Computed values

Hg2SnI2 (space group #65) was studied in r2SCAN+rVV10, where its field gradient Vzz (Sn) equals -21.7 ×10²¹ V/m², its field gradient's asymmetry (Sn) equals 0.03, its field gradient Vzz (I) equals -27.4 ×10²¹ V/m², its field gradient's asymmetry (I) equals 0.14, its quadrupole coupling size (I) equals 456 MHz and its highest NQR line (I) equals 136 MHz. Within HSE06+SOC, electrons in Rb6OBr4 (space group R-3c) is found to have a highest power factor over relaxation time (300 K) of 2.6 ×10¹⁰ W/(m K² s), a highest power factor over relaxation time (600 K) of 7.0 ×10¹⁰ W/(m K² s) and a highest power factor over relaxation time (900 K) of 13 ×10¹⁰ W/(m K² s). LaScAu4Zn2 (space group R-3m) was studied in r²SCAN, where its interband ε2 (0.5 eV) equals 108, its interband ε2 (0.75 eV) equals 52, its interband ε2 (1 eV) equals 31, its interband ε2 (1.25 eV) equals 28, its interband ε2 (1.5 eV) equals 19 and its interband ε2 (2 eV) equals 11. Within r²SCAN, FeSi4P4 (space group #1) (temp. 300 K) is found to have a lattice thermal conductivity of 44 W/(m K), an isotopically pure lattice thermal conductivity of 45 W/(m K), a lattice thermal conductivity in 100 nm grains of 18 W/(m K), a lattice thermal diffusivity of 21 mm²/s, an isochoric heat capacity of 2.08 MJ/(m³ K) and a heat capacity weighted anharmonic linewidth percent of frequency of 0.26. MgGaAlF6 (space group #149) was studied in r²SCAN, where its nearest neighbours (Al–F) equals 1.82 Å, its nearest neighbours (Mg–F) equals 1.99 Å and its nearest neighbours (Ga–F) equals 2.63 Å. Co6RhPt (space group #225) (double counting: fixed, bands: pbesol, kelvin: 600) was studied in PBEsol+DMFT at 600 K with a fixed double counting, where its magnetic ions' share of the states at the poorer edge of the gap by DMFT, taken as 0 if there is no gap or a wide band sets it equals 0.00 %. Within r2SCAN+rVV10, AsP (space group #11) is found to have a layer thickness between outermost nuclei of 1.44 Å, a layer strain when freed of -0.4 %, a layer spacing in the crystal of 4.64 Å and a shortest contact between layers of 3.79 Å. Within BLYP, Al3InAs4 (space group P-43m) (at 6 GPa) is found to have a lowest optical phonon at the zone centre (negative if imaginary) of 67.03 cm⁻¹, a mean electronic relative permittivity of 9.974, a long-wavelength refractive index (mean over directions) of 3.158 and a birefringence (extraordinary less ordinary index) of 0.000. Within r2SCAN+rVV10, C12H14Br2CdN2 (space group #14) is found to have an electron mass (at 15° from c) of 2.6 m_e, an electron mass (at 15° from the normal to the bc plane) of 5.2 m_e and an electron mass (along b) of 13 m_e. Within GGA-PBEsol, WPt (space group #129) is found to have a lowest optical phonon at the zone centre (negative if imaginary) of 51.33 cm⁻¹, a resistivity from phonons at 300 K (in the basal plane) of 8.209 μΩ cm, a resistivity from phonons at 300 K (along c) of 29.49 μΩ cm, an electron-phonon coupling constant λ of 0.374 and an electrons' mean free path at 300 K of 10.71 nm. Y3Cr8Al28 (space group C2/m) was studied in r²SCAN, where its mean Bader charge (Y) equals 1.58 e, its mean Bader charge (Cr) equals -0.65 e and its mean Bader charge (Al) equals 0.02 e. SrRuCuGe2 (space group #119) was studied in r²SCAN, where its field gradient Vzz (Ge) equals -8.85 ×10²¹ V/m², its field gradient's asymmetry (Ge) equals 0.46, its quadrupole coupling size (Ge) equals 41.9 MHz and its highest NQR line (Ge) equals 6.86 MHz. Within r2SCAN+SOC, mobile electrons in ZnIn2SeS3 (space group #10) is found to have a highest power factor over relaxation time (with a coefficient of at least 100 microvolt per K, 300 K) of 1.8 ×10¹⁰ W/(m K² s) and a highest power factor over relaxation time (with a coefficient of at least 100 microvolt per K, 600 K) of 23 ×10¹⁰ W/(m K² s). Within r²SCAN, ScRu2Sn (space group P4/mmm) is found to have a mean interband ε2 from 800 to 2500 nm of 9.9. GaAl4Sb5 (space group Imm2) was studied in r2SCAN+rVV10, where its electron mass (along a) equals 0.18 m_e, its electron mass (along c) equals 0.25 m_e and its electron mass (along b) equals 0.43 m_e. Within HSE, a neutral In antisite on the Al site (site 3 of 3) in In2Al3As5 (space group #8) (calculated in a cell of 30 atoms) is found to have a calculated widest gap near the Fermi level of 1.772 eV and a calculated gap between filled and empty levels of 1.772 eV.